DFT results

crystal & space group & functional & result \\
\hline
orthorhombic VRuPt2 & Pmmn & DFT (r2SCAN) & unit cell volume 114.1 Å³; number of formula units Z 2 \\
monoclinic CuIn15Sb8P8 & C2 & r2SCAN+rVV10 & conventional cell volume (64 atoms) 1855 Å³ \\
hexagonal Ba3TiN3 & P63/m & DFT (r2SCAN) & unit cell volume (Z = 2) 339.4 Å³ \\
trigonal Sn3C & P-3m1 & DFT (LDA) & conventional cell volume 181.3 Å³; number of atoms in the cell 8; volume per atom 22.67 Å³ \\
hexagonal HgTiI3 & P-6c2 & r2SCAN+U+rVV10 & volume of the conventional unit cell (Z = 2) 419.9 Å³ \\
hexagonal NbP & P-6m2 & DFT (r2SCAN) & volume of the conventional unit cell 32.04 Å³; number of formula units Z 1 \\
tetragonal In4GaNAs4 & I4mm & DFT (PBE) & cell volume 430.0 Å³; number of atoms in the cell 20; volume per atom 21.50 Å³ \\
monoclinic C6H5N3O & P21/c & r2SCAN+rVV10 & volume of the unit cell 571.2 Å³; number of formula units Z 4 \\